DFT results

Crystal	Symmetry	Functional	Imaginary dielectric function ε2 (interband only) at 0.5 eV	Imaginary dielectric function ε2 (interband only) at 0.75 eV	Imaginary dielectric function ε2 (interband only) at 1 eV	Imaginary dielectric function ε2 (interband only) at 1.25 eV	Imaginary dielectric function ε2 (interband only) at 1.5 eV	Imaginary dielectric function ε2 (interband only) at 2 eV
CaIrAl5	P4/mmm	DFT-r2SCAN	36	35	26	26	24	30